Computed values

| Crystal | Symmetry | observed | Theory | Result |
|---|---|---|---|---|
| CsRb2HgF6 | P21/c | - | r²SCAN shifted to the HSE06 gap | RI (long-wavelength limit) 1.60; ε_inf 2.56; 589 nm refractive index 1.71; Δn (long-wavelength limit) 0.067; 589 nm birefringence 0.105; photon energy at which the direct absorption coefficient reaches 1 μm⁻¹ 1.61 eV |
| C6H20CuN10 | P-1, #2 | - | r²SCAN+rVV10 shifted to the HSE06 gap | RI (long-wavelength limit) 1.69; ε_inf 2.86; 589 nm refractive index 1.72; Δn (long-wavelength limit) 0.335; 589 nm birefringence 0.363; V-number 38 |
| Tl2BaTiF8 | P2/m | - | r²SCAN shifted to the HSE06 gap | RI (long-wavelength limit) 1.70; ε_inf 2.89; 589 nm refractive index 1.73; Δn (long-wavelength limit) 0.064; 589 nm birefringence 0.072; V-number 29 |
| TlSrPS4 | Pnma, #62 | - | r²SCAN+rVV10 shifted to the HSE06 gap | RI (long-wavelength limit) 2.30; ε_inf 5.29; 589 nm refractive index 2.41; Δn (long-wavelength limit) 0.081; 589 nm birefringence 0.102; V-number 16 |
| FeP5O15 | P21/m, #11 | - | r²SCAN+U+rVV10 shifted to the HSE06 gap | RI (long-wavelength limit) 1.65; ε_inf 2.71; 589 nm refractive index 1.70; Δn (long-wavelength limit) 0.174; 589 nm birefringence 0.242; photon energy at which the direct absorption coefficient reaches 1 μm⁻¹ 2.71 eV |
| nickel selenate (NiSeO4) | Pmn21, #31 | - | r²SCAN+U shifted to the HSE06 gap | RI (long-wavelength limit) 1.88; ε_inf 3.54; 589 nm refractive index 1.91; Δn (long-wavelength limit) 0.093; 589 nm birefringence 0.099; V-number 40 |
| Tl2CdSnCl6 | R-3 | - | r²SCAN+rVV10 shifted to the HSE06 gap | RI (long-wavelength limit) 2.05; ε_inf 4.22; 589 nm refractive index 2.14; Δn (long-wavelength limit) 0.062; 589 nm birefringence 0.070; V-number 15 |
| calcium indate (CaIn2O4) | Pnma, #62 | - | r²SCAN shifted to the HSE06 gap | RI (long-wavelength limit) 1.97; ε_inf 3.89; 589 nm refractive index 2.02; Δn (long-wavelength limit) 0.028; 589 nm birefringence 0.026; V-number 30 |
| Rb3LiCu2F9 | P-3m1, #164 | - | r²SCAN shifted to the HSE06 gap | RI (long-wavelength limit) 2.33; ε_inf 5.45; Δn (long-wavelength limit) 1.419; 589 nm birefringence 1.917; photon energy at which the direct absorption coefficient reaches 1 μm⁻¹ 1.08 eV |
| Li2CoP2O7 | C2/c, #15 | - | r²SCAN+U shifted to the HSE06 gap | RI (long-wavelength limit) 1.57; ε_inf 2.46; 589 nm refractive index 1.58; Δn (long-wavelength limit) 0.012; 589 nm birefringence 0.012; V-number 60 |
| SrBi2Ta2O9 | Aea2 | SrBi2Ta2O9 (Cmc21): refractive index = 2.25 (film, at 1064 nm), electronic permittivity = 5.3 | r²SCAN shifted to the HSE06 gap | RI (long-wavelength limit) 2.18; ε_inf 4.74; 589 nm refractive index 2.24; Δn (long-wavelength limit) 0.020; 589 nm birefringence 0.023; V-number 28 |
| Gd3O4Br | Cmcm, #63 | - | r²SCAN shifted to the HSE06 gap | RI (long-wavelength limit) 1.96; ε_inf 3.84; 589 nm refractive index 1.99; Δn (long-wavelength limit) 0.007; 589 nm birefringence 0.009; V-number 39 |
| RbK2AlP2 | Ibam, #72 | - | r²SCAN+rVV10 shifted to the HSE06 gap | RI (long-wavelength limit) 2.38; ε_inf 5.68; 589 nm refractive index 2.84; Δn (long-wavelength limit) 0.070; 589 nm birefringence 0.215; photon energy at which the direct absorption coefficient reaches 1 μm⁻¹ 1.90 eV |
| AcMgAgP2 | P3m1, #156 | - | r²SCAN shifted to the HSE06 gap | RI (long-wavelength limit) 3.19; ε_inf 10.2; 589 nm refractive index 4.19; Δn (long-wavelength limit) 0.013; 589 nm birefringence 0.010; photon energy at which the direct absorption coefficient reaches 1 μm⁻¹ 2.00 eV |
| LiTl2AsBr6 | R-3, #148 | - | r²SCAN+rVV10 shifted to the HSE06 gap | RI (long-wavelength limit) 2.32; ε_inf 5.40; 589 nm refractive index 2.48; Δn (long-wavelength limit) 0.016; 589 nm birefringence 0.008; V-number 11 |
| SrCaMgBr6 | P-31c, #163 | - | r²SCAN+rVV10 shifted to the HSE06 gap | RI (long-wavelength limit) 1.78; ε_inf 3.17; 589 nm refractive index 1.81; Δn (long-wavelength limit) 0.015; 589 nm birefringence 0.016; V-number 35 |
| W2TeSe2S | P3m1, #156 | - | r²SCAN+rVV10 shifted to the HSE06 gap | RI (long-wavelength limit) 3.66; ε_inf 13.4; 589 nm refractive index 4.28; Δn (long-wavelength limit) 0.788; 589 nm birefringence 1.087; photon energy at which the direct absorption coefficient reaches 1 μm⁻¹ 1.28 eV |
| CaPd(CO3)2 | R-3 | - | r²SCAN shifted to the HSE06 gap | RI (long-wavelength limit) 1.83; ε_inf 3.36; 589 nm refractive index 1.88; Δn (long-wavelength limit) 0.234; 589 nm birefringence 0.259; V-number 21 |
| TlBaNpS4 | I4mm, #107 | - | r²SCAN+rVV10 shifted to the HSE06 gap | RI (long-wavelength limit) 2.71; ε_inf 7.37; 589 nm refractive index 3.00; Δn (long-wavelength limit) 0.255; 589 nm birefringence 0.392; photon energy at which the direct absorption coefficient reaches 1 μm⁻¹ 1.54 eV |
| Rb3Tl3HgCl8 | R-3m, #166 | - | r²SCAN+rVV10 shifted to the HSE06 gap | RI (long-wavelength limit) 1.77; ε_inf 3.13; 589 nm refractive index 1.81; Δn (long-wavelength limit) 0.022; 589 nm birefringence 0.027; V-number 25 |
| K2WBr2Cl4 | I4/m, #87 | - | r²SCAN+U+rVV10 shifted to the HSE06 gap | RI (long-wavelength limit) 1.94; ε_inf 3.78; 589 nm refractive index 2.05; Δn (long-wavelength limit) 0.026; 589 nm birefringence 0.083; photon energy at which the direct absorption coefficient reaches 1 μm⁻¹ 2.58 eV |
| LaH(CN2) | P21/m | - | r²SCAN shifted to the HSE06 gap | RI (long-wavelength limit) 2.15; ε_inf 4.64; 589 nm refractive index 2.23; Δn (long-wavelength limit) 0.612; 589 nm birefringence 0.680; V-number 22 |
| Rb2Mg3O4 | C2/c | - | r²SCAN shifted to the HSE06 gap | RI (long-wavelength limit) 1.67; ε_inf 2.79; 589 nm refractive index 1.69; Δn (long-wavelength limit) 0.013; 589 nm birefringence 0.014; V-number 40 |
| La2BiH2I | P-3m1, #164 | - | r²SCAN shifted to the HSE06 gap+SOC | RI (long-wavelength limit) 3.16; ε_inf 9.98; 589 nm refractive index 3.29; Δn (long-wavelength limit) 0.011; 589 nm birefringence 0.418; photon energy at which the direct absorption coefficient reaches 1 μm⁻¹ 1.34 eV |